DFT results

Crystal	System	Functional	(1+/0) thermodynamic transition level above the valence band edge [eV]	(1+/0) thermodynamic transition level below the conduction band edge [eV]	(0/1-) thermodynamic transition level above the valence band edge [eV]	(0/1-) thermodynamic transition level below the conduction band edge [eV]
3R-molybdenum ditelluride	F-for-Te substitution, Wyck. 3a, frac. coords. 0 0 0.25	r2SCAN+rVV10 with HSE06 band edges	0.78	0.46	1.22	0.02